r2SCAN predicts that trigonal ZrFe₂P₂ (P3̄m1) has a Zr 4d PDOS per atom integrated over occupied states of 3.2, a zirconium 4d band centre (filled states only, Fermi level at zero) of -3.21 eV, a Fe 3d PDOS per atom integrated over occupied states of 6.9, an iron 3d band centre (filled states only, Fermi level at zero) of -2.58 eV, a P 3p PDOS per atom integrated over occupied states of 3.9 and a phosphorus 3p band centre (filled states only, Fermi level at zero) of -4.75 eV. r2SCAN+rVV10 predicts that monoclinic Hg₃PaCl₆ (C2/m) has a chlorine 3p band centre (filled states only, Fermi level at zero) of -3.60 eV. r2SCAN+SOC predicts that tetragonal ordered AlAs₀.₅P₀.₅ (I4̄2d) has a σ/τ (undoped, 900 K) of 0.00017 ×10¹⁸ per Ω m s. HSE06 gives triclinic C₂₀H₁₄Br₂O₂ (P1̄) a theoretical minimum vertical gap between the valence and conduction bands of 3.89 eV and a theoretical band gap with SOC of 3.88 eV. HSE06 predicts that monoclinic Co₂Pd₅Ni₅ (C2/m) has a magnetization M of 0.85 μB per atom. HSE06 predicts that orthorhombic AlGaSe₃ (Pmm2) ((1,1) superlattice) has a V/N of 25.6 Å³ per atom. r2SCAN predicts that monoclinic Ca₅ZnO₆ (C2/m) has an rms vibrational amplitude of calcium along a single axis at T = 0 K of 0.044 Å, an rms vibrational amplitude of zinc along a single axis at T = 0 K of 0.059 Å and an rms vibrational amplitude of oxygen along a single axis at T = 0 K of 0.060 Å. TASK predicts that AlSbO4 (Cmmm) has a theoretical energy difference ΔE_g between the smallest direct and fundamental band gaps in TASK of 0.00 eV.